Crystal & Symmetry & Case & Theory & Result \\
\hline
F7Fe2K3 & I4/mmm & - & r²SCAN & density 3.37 g/cm³; energy above competing phases 30 meV/atom; cohesive energy 4.23 eV/atom \\
NaO6ReSi & P312 & - & r²SCAN & volume 12 Å³ per atom \\
CrO4Sb & I41md & - & HSE06 & narrowing of the HSE06 gap on aligning the spins 0.10 eV; HSE06 gap with parallel spins 2.65 eV \\
rhombohedral N3Na & - & [0001] axis strained uniaxially by +2% & HSE06@PBE & calculated smallest direct gap 5.659 eV \\